Q: What does DFT (r2SCAN) give for LaNiPN [P4/nmm]?
A: The unscreened plasma energy of the conduction electrons is 3.53 eV, the lowest unscreened intraband plasma energy over electric-field directions is 2.52 eV, the energy of the lowest-lying plasmon is 15.28 eV, the percentage of solar radiation absorbed by an opaque slab is 61 %, the daylight transmission at 10 nm thickness is 52 % and the width of the photon-energy range with hyperbolic dispersion is 0.20 eV.

Q: What does SevenNet-0 (machine-learned potential) give for Ti₂V₃Fe [R-3m]?
A: The elastic stiffness coefficient c44 is 29.73 GPa, the VRH Poisson's ratio is 0.410, the longitudinal sound speed in the polycrystalline material is 5.953 km s⁻¹, the transverse elastic wave velocity in the polycrystal is 2.328 km s⁻¹ and the elastic Debye temperature θ_D is 323.0 K.

Q: What does r2SCAN+rVV10 give for CoGa₂Se₄ [P-3m1]?
A: The real part ε_1 of the complex permittivity for 633 nm light is 9.6 and the absorptive part ε_2 of the complex permittivity for 633 nm light is 3.1.

Task: estimate the r2SCAN with HSE06 band edges result for interstitial S in SrAl2S4 [Fddd] (in the growth that favours it most).
Answer: formation energy (E_F = E_g/2) 1.01 eV

Task: estimate the DFT (r2SCAN) result for Cs₃Sn₂(SO₄)₂Cl₃ [C2/m].
Answer: E_g (r2SCAN, no SOC) 3.41 eV

Task: estimate the DFT (r2SCAN) result for Nb3Mo [Fm-3m].
Answer: real part ε_1 of the complex permittivity for 633 nm light -2.7 and absorptive part ε_2 of the complex permittivity for 633 nm light 22

Task: estimate the hybrid DFT (HSE06) result for Sb on the Ag site in K₂AgSb₃O₉ [Pn-3] (remark: further charges may be stable).
Answer: ε(+2/+1) − E_v 1.41 eV and E_c − ε(+2/+1) 1.51 eV

Q: What does r2SCAN with spin–orbit coupling give for CdIn2Te4 [I-42m]?
A: The energy separation between the VBM and the split-off band is 0.79 eV, the VB spin splitting is 0.00 meV, the linear-in-k valence-band spin-splitting parameter is 0.12 eV Å, the magnitude of the conduction-band spin splitting is 0.00 meV and the spin-splitting coefficient α for conduction electrons is 0.22 eV Å.

Task: estimate the DFT (r2SCAN) result for CuMg₂GaSe₄ [I-42m] (remark: signs depend on the cell's orientation).
Answer: d14 (SHG) -4.44 pm/V

Task: estimate the DFT (r2SCAN) result for Ca3Pd8Pt [R-3m].
Answer: real part ε_1 of the complex permittivity for 633 nm light -9.2 and absorptive part ε_2 of the complex permittivity for 633 nm light 20

Task: estimate the hybrid DFT (HSE06) result for CoFe [Pmma] (remark: not the ground state).
Answer: computed E_g 0.0 eV
When CoFe (phase not stated) is measured, the band gap is 0 eV (metallic, no gap).

Task: estimate the r2SCAN+rVV10 result for Cmce Ga(100) on I4/mmm In(101).
Answer: work of separation 1.07 J m⁻², shortest nearest-neighbour distance across the interface 2.83 Å and contact potential difference V_CPD 0.43 eV

Q: What does AMSET without the carriers' screening of phonons (r2SCAN's bands fitted to HSE06's, with spin-orbit coupling) give for GaAl₄Sb₅ [Imm2]?
A: The Seebeck coefficient calculated with AMSET at 900 K and an electron concentration of 10¹⁹ cm⁻³ is -444 μV K⁻¹ and the Fröhlich scattering rate for electrons in the pristine material at 900 K is 33.4 per ps.

Q: What does DFT (r2SCAN) give for Sr₂Ir₃ZnGa₄ [P-4m2]?
A: The average Bader volume of Sr is 17.5 Å3, the average Bader volume of Ir is 26.3 Å3, the average Bader volume of Zn is 16.2 Å3 and the average Bader volume of Ga is 15.5 Å3.

Task: estimate the DFT (r2SCAN) result for Ta₂Ni₂Pt [P4/mbm].
Answer: incompressibility 258 GPa

Q: What does r2SCAN+rVV10 give for AuS [C2/m]?
A: The vibrational free energy at 50 K is 35 meV atom⁻¹, the vibrational free energy at 100 K is 29 meV atom⁻¹, the vibrational free energy at 200 K is 7 meV atom⁻¹, the vibrational free energy at 298 K is -25 meV atom⁻¹, the vibrational free energy at 600 K is -164 meV atom⁻¹ and the vibrational free energy at 1000 K is -408 meV atom⁻¹.

Q: What does DFT (r2SCAN) give for FeRhGa₂ [I4/mmm]?
A: The G is 60 GPa and the Young's modulus E is 160 GPa.

Task: estimate the r2SCAN+rVV10 with HSE06 band edges result for Fm-3m SrTe(100) on F-43m CdTe(110), fit 2.
Answer: hole barrier from SrTe into CdTe 0.0492 eV and electron barrier from CdTe into SrTe 0.956 eV

Task: estimate the DFT (r2SCAN) result for CuPt-type InGaP₂.
Answer: average Bader volume of In 20.6 Å3, average Bader volume of Ga 15.8 Å3 and average Bader volume of P 27.8 Å3

Q: What does r2SCAN with HSE06 band edges give for interstitial H in BiScO3 [C2/c] (in the growth that favours it most)?
A: The formation energy at the VBM for charge state +1 is -1.54 eV and the formation energy at the VBM for charge state -1 is 4.71 eV.

Task: estimate the DFT (r2SCAN) result for YFe₂Al [Pmma].
Answer: imaginary part of the interband dielectric function at 0.5 eV 61, imaginary part of the interband dielectric function at 0.75 eV 49, imaginary part of the interband dielectric function at 1 eV 39, imaginary part of the interband dielectric function at 1.25 eV 26, imaginary part of the interband dielectric function at 1.5 eV 23 and imaginary part of the interband dielectric function at 2 eV 19

Task: estimate the r2SCAN+rVV10 result for TlAlSe₂ [I4/mcm].
Answer: electron density-of-states effective mass 0.31 mₑ, effective density of states for electrons at T = 300 K 4.3e+18 per cm³, ΔE to next CB 2.80 eV, hole effective mass m_p* 0.57 mₑ, m_dh* 1.3 mₑ and VB effective density of states at 300 K 3.6e+19 per cm³

Q: What does DFT (r2SCAN) give for Ti₂SiGe₃ [C2]?
A: The mean density of states in a window of roughly ±0.2 eV centred on E_F is 0.335 states/eV per atom.

Q: What does DD-RSH-CAM give for a Cl atom occupying a S lattice site in NdPS [Pnma] (on the 4c site with fractional coordinates (0.48, 0.25, 0.69)) (remark: 4f levels left out)?
A: The ε(+1/0) − E_v is 0.76 eV and the E_c − ε(+1/0) is 0.02 eV.

Task: estimate the DFT (r2SCAN) result for Ca₂Ni₄Ge₃P [P-4m2].
Answer: reflectance at a wavelength of 450 nm 39 %, reflectance at a wavelength of 550 nm 50 %, reflectance at a wavelength of 633 nm 58 % and reflectance at a wavelength of 650 nm 60 %

Task: estimate the DFT (r2SCAN) result for La2Zn2Ga [C2/m].
Answer: 5d-projected local density of states at the Fermi level per eV per lanthanum atom 1.06, 4f-projected local density of states at the Fermi level per eV per lanthanum atom 0.11, 3d-projected local density of states at the Fermi level per eV per zinc atom 0.012, 4s-projected local density of states at the Fermi level per eV per gallium atom 0.022 and 4p-projected local density of states at the Fermi level per eV per gallium atom 0.45

Q: What does DFT (r2SCAN) give for Ta₃Mo₂Pt [P4/mmm]?
A: The unscreened plasma energy of the conduction electrons is 4.65 eV, the lowest unscreened intraband plasma energy over electric-field directions is 4.59 eV, the energy of the lowest-lying plasmon is 15.08 eV, the percentage of solar radiation absorbed by an opaque slab is 38 %, the daylight transmission at 10 nm thickness is 12 % and the width of the photon-energy range with hyperbolic dispersion is 0.00 eV.

Task: estimate the hybrid DFT (HSE06) result for the (110) surface of Ti6Ga2O [Fm-3m] (ending in 2 Ti over Ti2Ga2O, from the bulk band edges).
Answer: surface electron affinity 3.5 eV

Q: What does DFT (r2SCAN) give for Fe₂Pd₈Zn [C2/m]?
A: The enthalpy of formation is -0.2 eV/atom.

Task: estimate the HSE06 with spin–orbit coupling result for mobile electrons in In₂GaAs₃ [I-4m2].
Answer: (PF/τ)_max (900 K, abs(S) ≥ 100 μV/K) 3.8 ×10¹⁰ W/(m K² s)

Task: estimate the DFT (r2SCAN) result for the (201) La₂MgPd₂ surface [P4/mbm] (Pd-terminated, with La beneath).
Answer: surface energy σ 0.9 J m⁻²

Task: estimate the DFT (r2SCAN) result for BaIrCuAl5 [Imm2].
Answer: Drude plasma energy ħΩ_p 4.30 eV, r.m.s. Fermi speed 7.15 ×10⁵ m/s, resistivity–mean free path product (ρλ) 20.2 ×10⁻¹⁶ Ω m², ω_p,min 3.38 eV, maximum Drude plasma frequency 5.49 eV and resistivity × MFP along the best axis 12.7 ×10⁻¹⁶ Ω m²